DFT results

| formula | symmetry | system | functional | remark | lowest formation energy of an AB + BA antisite defect pair [eV] |
|---|---|---|---|---|---|
| RbAgIn₂O₄ | P3̄m1, trigonal | elements: metals | r2SCAN | - | 1.39 |
| Heusler Co₂TiSn | - | elements: metals | r2SCAN | - | 2.23 |
| La₇Co₂In₃ | Cmmm, orthorhombic | - | r2SCAN | - | 0.48 |
| HfMnNi6 | Fm-3m | elements: metals | r2SCAN | - | -0.56 |
| half-Heusler HfPdSn | - | elements: metals | r2SCAN | another defect is cheaper | 4.57 |
| CuBe₂GaTe₄ | I4̄2m, tetragonal | - | r2SCAN | - | 0.18 |
| ordered Sb₂Te₀.₅Se₂.₅ | Pmn2₁, orthorhombic | elements: metals | r2SCAN+rVV10 | - | 1.33 |
| Sr₆Ce₂O₉ | C2/m, monoclinic | elements: metals | r2SCAN | - | 0.07 |